Calculated properties

Compound & Space group & Theory & Remark & Result & measured \\
\hline
Ba1 Cu1 Fe1 O3 & Pna2_1, no. 33 & r2SCAN+U & - & D_calc 4.63 g/cm^3; energy above the lowest-energy combination of other phases 87 meV per atom & - \\
Bi1 La3 O6 & P2_1/m, no. 11 & r2SCAN & - & D_calc 7.30 g/cm^3; energy above the lowest-energy combination of other phases 32 meV per atom; cohesive energy of the solid 6.19 eV per atom & - \\
Nb1 O9 Rb1 Ti3 & Pmn2_1, no. 31 & r2SCAN & - & D_calc 4.24 g/cm^3; energy above the lowest-energy combination of other phases 0 meV per atom; cohesive energy of the solid 6.47 eV per atom & - \\
As3 P2 Sb1 Sc6 & Cm, no. 8 & r2SCAN & - & D_calc 4.538 g/cm^3; nearest-neighbor distance averaged over all atoms 2.704 Å; lattice constant a 20.23 Å; lattice parameter b 3.864 Å; lattice parameter c 6.728 Å; lattice angle β of the conventional cell 109.3 ° & - \\
half-Heusler LuNiBi & F-43m, no. 216 & r2SCAN & - & D_calc 11.47 g/cm^3; energy above the lowest-energy combination of other phases -83 meV per atom; cohesive energy of the solid 4.45 eV per atom & - \\
La1 Mo1 O3 & Pnma, no. 62 & r2SCAN+U & - & D_calc 6.98 g/cm^3; energy above the lowest-energy combination of other phases -72 meV per atom & - \\
Ca10 O25 V6 & P-6, no. 174 & r2SCAN & - & D_calc 3.13 g/cm^3 & - \\
Ca1 H3 Rh1 & Pm-3m, no. 221 & r2SCAN & - & D_calc 5.05 g/cm^3; energy above the lowest-energy combination of other phases -14 meV per atom; cohesive energy of the solid 3.56 eV per atom; DOS at E_F 0.17 per eV per atom & - \\
As2 Cs2 Sn1 & Ibam, no. 72 & r2SCAN+rVV10 & elastically unstable & D_calc 4.52 g/cm^3 & - \\
P1 Sb1 Zn1 & P4_1, no. 76 & r2SCAN & - & D_calc 4.83 g/cm^3; energy above the lowest-energy combination of other phases 95 meV per atom; cohesive energy of the solid 2.59 eV per atom & - \\
C1 Ge2 Si5 & P3m1, no. 156 & r2SCAN & - & D_calc 3.405 g/cm^3; nearest-neighbor distance averaged over all atoms 2.199 Å; lattice constant a 3.692 Å; lattice parameter c 12.30 Å; Ge-site bond length averaged over the 4 nearest neighbours 2.340 Å & - \\
Al2 Ba3 Cu2 F16 & P2_1, no. 4 & r2SCAN & - & D_calc 4.82 g/cm^3 & - \\
Rh1 Sn3 Sr1 & I4mm, no. 107 & r2SCAN & - & D_calc 7.06 g/cm^3; energy above the lowest-energy combination of other phases 8 meV per atom; DOS at E_F 0.35 per eV per atom & - \\
As2 La2 O2 Ti1 Zn1 & P-4m2, no. 115 & r2SCAN & - & D_calc 6.15 g/cm^3 & - \\
Bi1 F1 O1 & I-4, no. 82 & r2SCAN & - & D_calc 8.36 g/cm^3; cohesive energy of the solid 3.85 eV per atom & Bi1 F1 O1 (zavaritskite, P4/nmm): density 9.21 g/cm³ (from X-ray cell) \\
O6 Sc1 Y3 & Ia-3, no. 206 & r2SCAN & - & D_calc 4.79 g/cm^3; energy above the lowest-energy combination of other phases 29 meV per atom; cohesive energy of the solid 7.19 eV per atom & - \\